Computed values

compound  space group  theory  result  observed
LiPmSe2  R-3m  r2SCAN shifted to the HSE06 gap  no(589 nm) 2.73; refractive index nc at 589 nm 2.59  -
Na2TaPN4  I-4  r2SCAN shifted to the HSE06 gap  no(589 nm) 2.17; refractive index nc at 589 nm 2.19  -
SrNiSi2O6  C2/c  r2SCAN+U shifted to the HSE06 gap  n(589 nm) at 33° from c 1.72; index of refraction along b at a wavelength of 589 nm 1.74; index of refraction at 47° to the a-axis for a wavelength of 589 nm 1.75  -
ZnInAlTe4  I-4  r2SCAN shifted to the HSE06 gap+SOC  no(589 nm) 3.23; refractive index nc at 589 nm 3.31  -
Na4ScRh3O8  R-3m  r2SCAN shifted to the HSE06 gap  no(589 nm) 2.35; refractive index nc at 589 nm 2.06  -
Li3FeHP2O8  P-1  r2SCAN+U shifted to the HSE06 gap  n(589 nm) at 19° from c 1.65; index of refraction at 35° to the a-axis for a wavelength of 589 nm 1.67; index of refraction at 55° to the a-axis for a wavelength of 589 nm 1.71  -
C17H13BF2N2O  P-1  r2SCAN+rVV10 shifted to the HSE06 gap  index of refraction at 11° to the a-axis for a wavelength of 589 nm 1.53; n(589 nm) at 44° from c 2.00; n (λ = 589 nm, E at 37° to b) 2.99  -
KPbScCl6  P-31c  r2SCAN shifted to the HSE06 gap+SOC  no(589 nm) 1.87; refractive index nc at 589 nm 1.79  -
Cu2(OH)3Cl  C2/m  r2SCAN shifted to the HSE06 gap  index of refraction at 31° to the a-axis for a wavelength of 589 nm 1.83; index of refraction along b at a wavelength of 589 nm 1.85; n(589 nm) at 58° from c 1.91  Cu2(OH)3Cl (paratacamite, R-3): refractive index 1.842 (at 589 nm, in the basal plane)
BaMg2BiSb  P3m1  r2SCAN shifted to the HSE06 gap+SOC  no(589 nm) 3.79; refractive index nc at 589 nm 3.67  -
PdSnS4  P2/m  r2SCAN+rVV10 shifted to the HSE06 gap  refractive index n for 589 nm light polarised normal to (001) 3.48; index of refraction along b at a wavelength of 589 nm 4.02; refractive index for 589 nm light polarised parallel to the a-axis 4.16  -
Na2NiO3  Fddd  r2SCAN+U shifted to the HSE06 gap  refractive index for 589 nm light polarised parallel to the a-axis 2.60; index of refraction along b at a wavelength of 589 nm 2.88; refractive index nc at 589 nm 2.89  -
AsOF  P2_1  r2SCAN+rVV10 shifted to the HSE06 gap  refractive index at 589 nm nearly normal to the bc plane 1.72; n(589 nm) at 3° from c 1.77; index of refraction along b at a wavelength of 589 nm 1.80  -
AcVAsO6  P312  r2SCAN+U shifted to the HSE06 gap  no(589 nm) 2.06; refractive index nc at 589 nm 1.99  -
Ba2CoRuO6  C2/m  r2SCAN+U shifted to the HSE06 gap  index of refraction along b at a wavelength of 589 nm 2.47; n(589 nm) at 23° from c 2.57; index of refraction at 44° to the a-axis for a wavelength of 589 nm 3.26  -
SrHAt  P4/nmm  r2SCAN+rVV10 shifted to the HSE06 gap  no(589 nm) 2.22; refractive index nc at 589 nm 2.24  -
CsLi2(SH)3  P2_1/m  r2SCAN shifted to the HSE06 gap  index of refraction along b at a wavelength of 589 nm 1.79; n(589 nm) at 8° from c 1.81; refractive index at 589 nm nearly normal to the bc plane 1.85  -
K(F2)2(HF2)  C2/m  r2SCAN shifted to the HSE06 gap  index of refraction along b at a wavelength of 589 nm 1.28; refractive index n for 589 nm light polarised normal to (001) 1.29; refractive index for 589 nm light polarised parallel to the a-axis 1.77  -
SrCa2ZnO4  Cmcm  r2SCAN shifted to the HSE06 gap  refractive index for 589 nm light polarised parallel to the a-axis 1.90; index of refraction along b at a wavelength of 589 nm 1.89; refractive index nc at 589 nm 1.87  -
Si2Se3S  Cm  r2SCAN+rVV10 shifted to the HSE06 gap  n(589 nm) at 43° from c 2.19; index of refraction at 12° to the a-axis for a wavelength of 589 nm 2.26; index of refraction along b at a wavelength of 589 nm 2.48  -
BeSO4·4H2O  I-4c2  r2SCAN+rVV10 shifted to the HSE06 gap  no(589 nm) 1.49; refractive index nc at 589 nm 1.45  refractive index 1.4769 (single crystal, at 486 nm, in the basal plane), refractive index 1.4348 (at 532.1 nm, along c, 298 K)
HgAsO3  P-31m  r2SCAN shifted to the HSE06 gap  no(589 nm) 1.97; refractive index nc at 589 nm 2.32  -
C2H5O6P  P2_1/c  r2SCAN+rVV10 shifted to the HSE06 gap  refractive index n for 589 nm light polarised almost normal to the a–b plane 1.53; index of refraction along b at a wavelength of 589 nm 1.55; index of refraction at 3° to the a-axis for a wavelength of 589 nm 1.57  -
NaMg2InF8  Cmmm  r2SCAN shifted to the HSE06 gap  refractive index for 589 nm light polarised parallel to the a-axis 1.41; index of refraction along b at a wavelength of 589 nm 1.40; refractive index nc at 589 nm 1.42  -